Simulation summary

Formula & Space group & Case & Method & μh (AMSET, 300 K) [cm²/Vs] & AMSET-predicted Seebeck coefficient α at nh = 10¹⁹ cm⁻³ and T = 300 K [μV/K] \\
\hline
CaAlTeBr3 & P3m1 & temperature: 300, carriers: holes, doping: 19 & AMSET in r2SCAN with spin-orbit coupling & 30 & 264 \\